Calculated properties

cubic LiNbPtZn (space group F-43m, #216); r2SCAN meta-GGA; crystal density: 10.29 g/cm3; energy relative to competing phases: 24 meV per atom; atomisation energy per atom: 4.31 eV per atom
YBiTe (space group P4/nmm); r2SCAN meta-GGA; crystal density: 7.85 g/cm3; energy relative to competing phases: 19 meV per atom; atomisation energy per atom: 4.07 eV per atom; electronic density of states at the Fermi level N(E_F): 0.14 per eV per atom